| formula | symmetry | theory | result |
|---|---|---|---|
| BaH₂ | P4₂/mnm, no. 136 | r2SCAN+rVV10 | unit cell volume 148.4 Å³; number of formula units Z 2; volume per atom 24.73 Å³ |
| NiGe | P6/mmm, no. 191 | PBE | unit cell volume 86.35 Å³; number of atoms in the cell 6 |
| YCoGa₅ | P4/mmm, no. 123 | HISS | unit cell volume 116.6 Å³; number of atoms in the cell 7 |
| Gd₂Te₄O₁₁ | C2/c, no. 15 | r2SCAN | unit cell volume (68 atoms) 1013 Å³ |